DFT results

- Sc$_{3}$P$_{2}$ [Pnma]: r²SCAN SC transition temperature (mu star = 0.10) 0.00 K, SC transition temperature (mu star = 0.16) 0.00 K
- Ni2Zn11 [I-43m]: r²SCAN SC transition temperature (mu star = 0.10) 0.00 K, SC transition temperature (mu star = 0.16) 0.00 K
- TiRh$_{4}$Zn$_{2}$Al [P4/mmm]: r²SCAN SC transition temperature (mu star = 0.10) 0.00 K, SC transition temperature (mu star = 0.16) 0.00 K
- Li$_{3}$Hg [Fm-3m]: r²SCAN SC transition temperature (mu star = 0.10) 3.5 K, SC transition temperature (mu star = 0.16) 2.0 K
- Ni3Sn-type ZrNi$_{3}$: r²SCAN SC transition temperature (mu star = 0.10) 0.00 K, SC transition temperature (mu star = 0.16) 0.00 K
- L12 CuAu$_{3}$: PBEsol with spin–orbit coupling SC transition temperature (mu star = 0.10) 0.00 K, SC transition temperature (mu star = 0.16) 0.00 K